{"formula": "Au₂BaAs₄", "sg": "Fddd, #70", "xc": "r2SCAN+rVV10", "CBM effective mass [m0]": 0.21}
{"formula": "SnCuLaS₃", "sg": "Pnma, #62", "xc": "r2SCAN+SOC", "spin-splitting energy ΔE (VB) [meV]": 0.00, "coefficient α of the SOC-induced valence-band spin splitting [eV Å]": 0.00, "SOC-induced conduction-band spin splitting [meV]": 0.00, "conduction-band spin-splitting constant α [eV Å]": 0.00}
{"formula": "GaNaBr₃", "sg": "P2₁/m, #11", "xc": "r2SCAN+rVV10", "mean Bader effective charge Q_B of Na [e]": 0.87, "mean Bader effective charge Q_B of Ga [e]": 0.99, "mean Bader effective charge Q_B of Br [e]": -0.62}
{"formula": "Cu₆Pt₃Pd", "sg": "P2₁/m, #11", "xc": "r2SCAN", "(ρλ)_max (worst transport axis) [×10⁻¹⁶ Ω m²]": 12.3}
{"formula": "VBaSbO₆", "sg": "P312, #149", "xc": "LDA", "hole eff. mass (directional harmonic avg.) [m0]": 1.944}
{"formula": "Ca₁₉Ba", "sg": "P4/mmm, #123", "xc": "r2SCAN", "mean atomic volume [Å³/atom]": 44.1}
{"formula": "C₈H₄P₂", "sg": "P2₁/c, #14", "xc": "r2SCAN", "remark": "doubtful: it includes the strain energy of another functional's geometry", "ΔH_f [eV atom⁻¹]": 0.27}
{"formula": "MgZnGeO4", "sg": "P4122", "xc": "HSE06", "computed band gap [eV]": 4.73}
{"formula": "VNbO₄", "sg": "P2₁/c, #14", "xc": "r2SCAN+U", "elastic stiffness C11 [GPa]": 371, "elastic stiffness C12 [GPa]": 137, "elastic stiffness C13 [GPa]": 111, "elastic stiffness C22 [GPa]": 317, "elastic stiffness C23 [GPa]": 145, "elastic stiffness C33 [GPa]": 282}
{"formula": "alpha-Al2O3", "sg": "R-3c", "case": "Y on Al's site next to a vacancy of O", "xc": "HSE06", "remark": "a lower state of Y_Al–v_O(+3) may be missing", "association energy (positive = bound) for Fermi energy at the valence band edge [eV]": 0.79}
{"formula": "Al₅Co₆Ti", "sg": "Cmmm, #65", "xc": "r2SCAN", "per-atom electron population of the occupied Ti(3d) states": 2.9, "centre of gravity of the occupied Ti 3d states with respect to the Fermi energy [eV]": -2.65, "per-atom electron population of the occupied Co(3d) states": 8.0, "centre of gravity of the occupied Co 3d states with respect to the Fermi energy [eV]": -2.08, "per-atom electron population of the occupied Al(3p) states": 2.4, "centre of gravity of the occupied Al 3p states with respect to the Fermi energy [eV]": -4.17}
{"formula": "GaInSSe₂", "sg": "R3m, #160", "xc": "PBEsol+D3", "mean atomic volume [Å³/atom]": 24.1}
{"formula": "Si2(CN2)N2", "sg": "Aea2", "case": "interstitial N, in equilibrium with the phases into which the crystal would decompose", "xc": "r2SCAN with HSE06 band edges", "defect formation enthalpy with the Fermi energy at midgap [eV]": 3.75}
{"formula": "Au₂PdY₃", "sg": "P4/mmm, #123", "xc": "r2SCAN", "ħω_p (intraband, unscreened) [eV]": 5.38, "minimum principal-axis bare plasma energy ħω_p,min [eV]": 5.06, "lowest plasmon excitation energy [eV]": 11.76, "plasmonic figure of merit −ε′/ε″ at 633 nm": 1.0, "α_s (opaque sample) [%]": 37, "visible light transmission (VLT) through a 10 nm film [%]": 61}
{"formula": "OsCs₂S₄", "sg": "P2₁/m, #11", "xc": "HSE06", "computed minimum vertical gap between the valence and conduction bands [eV]": 1.43}
{"formula": "NpWO6", "sg": "P4/nmm", "xc": "r2SCAN+U, with HSE06's ε∞", "low-frequency dielectric constant": 4.7}